Computed values

CdSbGaS$_4$ in C2 / SevenNet-0 (machine-learned potential) / unit cell volume: 371.2 Å³ / number of atoms in the cell: 14 / volume per atom: 26.52 Å³
TiRh$_2$Al in I4/mmm / HSEsol+SOC / volume of the conventional unit cell (Z = 2): 108.8 Å³ / volume per atom: 13.59 Å³
Pd$_2$CuSn$_4$ in R$\bar{3}$m / HSE06 / conventional cell volume (hexagonal axes): 436.6 Å³ / number of atoms in the cell: 21
D022 NbAl$_3$ / PET-MAD-S 1.6 (machine-learned potential) / cell volume V: 126.1 Å³ / number of atoms in the cell: 8
LiGdHg$_{30}$Se$_8$S$_{24}$ in Cm / r2SCAN+rVV10 / unit cell volume: 3327 Å³ / number of atoms in the cell: 128
FeAs in P63/mmc / r²SCAN / volume of the conventional unit cell (Z = 2): 60.32 Å³
AgGaSe$_2$ in R$\bar{3}$m / HSE06 / cell volume V (hexagonal axes, 12 atoms): 289.5 Å³
LaTa$_2$Ge$_2$ in I4/mmm / PBEsol / unit cell volume: 202.0 Å³ / number of atoms in the cell: 10 / volume per atom: 20.20 Å³